DFT results

BaLaY3Si3O13 in P21 was studied in r²SCAN, where its net moment equals 0.00 μB per atom. Within r²SCAN, rhombohedral Zn<sub>8</sub>Au<sub>6</sub>Sc in R-3, no. 148 is found to have a plasma frequency of 4.37 eV, a rms Fermi velocity of 6.81 ×10⁵ m/s, a resistivity times mean free path of 18.9 ×10⁻¹⁶ Ω m², a lowest plasma frequency of 4.11 eV, a highest plasma frequency of 4.50 eV and a resistivity times mean free path along best axis of 18.0 ×10⁻¹⁶ Ω m². Within r2SCAN+SOC, tetragonal Rb<sub>4</sub>Sr<sub>4</sub>AsPBi<sub>2</sub> in I4mm, no. 107 is found to have a volume of 43.1 Å³ per atom. Within r2SCAN+rVV10, cubic AlAs(110) on a rhombohedral Ga<sub>7</sub>Te<sub>10</sub>(01-12) substrate is found to have a work of separation of 0.62 J/m², a shortest distance across of 2.43 Å and an interface dipole of -0.30 eV. InAgCs<sub>2</sub>Cl<sub>6</sub> double perovskite was studied in r2SCAN+SOC, where its undoped Seebeck coefficient with scattering by density of states (900 K) equals -838 μV/K. Within HISS, tetragonal As<sub>2</sub>OS<sub>2</sub> in P4/nmm, no. 129 (remark: doubtful: the k-points may have missed a band edge, or a crossing of bands) is found to have a calculated smallest direct gap of 0.244 eV. wurtzite CdSe (r2SCAN+rVV10 optimized structure) was studied in DD-r2SCANH with spin-orbit coupling, where its calculated least direct gap equals 1.84 eV. In the lab, CdSe (P63mc) shows a band gap of 1.7 eV (hexagonal). Within r²SCAN, monoclinic Pt<sub>3</sub>Mg<sub>2</sub>O<sub>8</sub> in C2/m, no. 12 (300 K) is found to have a frequency below which heat is carried in 100 nm grains (50%) of 94 cm-1 and a frequency below which heat is carried in 100 nm grains (90%) of 195 cm-1. amorphous Ta56Nb30Ge14 oxide was studied in r2SCAN+rVV10 (remark: a learned potential made the glass; this method failed its lab check; its conductivities tend to be low), where its Allen-Feldman thermal conductivity (100 K) equals 0.377 W/(m K), its Allen-Feldman thermal conductivity (150 K) equals 0.506 W/(m K), its Allen-Feldman thermal conductivity (200 K) equals 0.595 W/(m K), its Allen-Feldman thermal conductivity (250 K) equals 0.659 W/(m K), its Allen-Feldman thermal conductivity (400 K) equals 0.769 W/(m K) and its Allen-Feldman thermal conductivity (500 K) equals 0.807 W/(m K). Within r2SCAN+SOC, hole transport in orthorhombic Zn<sub>7</sub>P<sub>10</sub> in Fdd2, no. 43 is found to have a Seebeck coefficient at 300 K (doping 1e+18 per cm³) of 565 μV/K, a Seebeck coefficient at 300 K (doping 1e+19 per cm³) of 369 μV/K, a Seebeck coefficient at 300 K (doping 1e+20 per cm³) of 191 μV/K and a Seebeck coefficient at 300 K (doping 1e+21 per cm³) of 69 μV/K. Within r2SCAN+rVV10 shifted to the HSE06 gap, Ca2Sb2S5 in P21/c is found to have a refractive index at long wavelengths of 2.68, an electronic permittivity of 7.16, a refractive index at 589 nm of 3.13, a birefringence at long wavelengths of 0.204, a birefringence at 589 nm of 0.443 and an onset of direct absorption at 1 per μm of 2.14 eV. orthorhombic ordered Mo<sub>0.75</sub>W<sub>0.25</sub>Au<sub>2</sub> in Imm2, no. 44 was studied in EAM (force field), where its shear modulus (Hill average) equals 29.94 GPa, its Young's modulus (Hill average) equals 84.39 GPa, its highest zone-centre vibration of the computed cell equals 160.1 cm⁻¹, its energy of mixing from MoAu2 and WAu2 in the Cmcm structure equals 1.507 meV/atom, its Poisson's ratio (Hill average) equals 0.409 and its longitudinal speed of sound in a polycrystal equals 3.464 km/s. The (12-30) face of hexagonal VTl<sub>3</sub>O<sub>4</sub> in P6<sub>3</sub>, no. 173 was studied in r²SCAN, where its surface energy equals 0.17 J/m². Within r2SCAN shifted to the HSE06 gap, KCuFeS2 in I-4m2 is found to have a calculated onset above band gap of 0.54 eV, an onset of direct absorption at 10 per μm of 2.79 eV, a direct absorption at 589 nm of 0.00 per μm and an efficiency of an ideal solar cell 0.5 μm thick by direct absorption of 6.1 %. trigonal MoCrN<sub>2</sub> in P-3m1, no. 164 was studied in DFT-LDA, where its calculated band gap equals 0.00 eV. Li3Zn2PtO6 in C2/m was studied in r²SCAN, where its site moments (Pt) equals 0.26 μB.